Crystal	Symmetry	System	Functional	Remark	Result
Ni3CoSi8	Pm-3m	temp. 300 K	r²SCAN	metallic, and in good metals electrons carry most of the heat; the lattice part leaves out scattering by electrons, so may be too high	electronic thermal conductivity from the Wiedemann–Franz law at 300 K 93 W/(m·K); phonon thermal conductivity 36 W/(m·K); isotopically pure lattice thermal conductivity 38 W/(m·K); lattice thermal conductivity at a grain size of 100 nm 23 W/(m·K); thermal diffusivity α (lattice only) 13 mm²/s; C_V/V 2.72 MJ/(m³ K); heat-capacity-weighted relative anharmonic linewidth (% of phonon frequency) 0.42
VCu3Te3S	R3m	molybdenum atom occupying a vanadium lattice site	r2SCAN with HSE06 band edges	further charges may be stable	zero-phonon line (ZPL) for hole capture at q = 0 0.56 eV; relaxation energy for hole capture in charge state 0 0.04 eV; peak photon energy emitted if hole capture by the 0 charge state is radiative 0.52 eV; luminescence band width at 300 K for capture of a hole by the defect with charge 0 0.11 eV
CoKCs2C6N6	Fm-3m	-	r²SCAN	doubtful	hole effective mass m_h* harmonically averaged over directions 6.697 mₑ
Ga4Sr5	C2/m	-	r²SCAN	-	V/N 32.7 Å^3/atom